Simulation summary

MgBi₂ (I4/mmm, #139)
functional: r2SCAN+rVV10
ρλ product along the least favorable axis: 29.0 ×10⁻¹⁶ Ω m²

PtPdSi₂ (P2₁/m, #11), (010) surface plane, film 7.1 angstroms in thickness
functional: PET-MAD-S 1.6 (machine-learned potential)
surface energy γ: 1.51 J/m²